{"formula": "Sc4Sb3Se", "sg": "No. 65", "xc": "r2SCAN", "plasma frequency along the a axis [eV]": 3.4, "plasma frequency along the b axis [eV]": 3.5, "Drude plasma energy ħω_p in the c direction [eV]": 3.5}
{"formula": "Zr5Ge3", "sg": "No. 193", "xc": "r2SCAN", "plasma frequency along the a axis [eV]": 2.4, "Drude plasma energy ħω_p in the c direction [eV]": 3.5}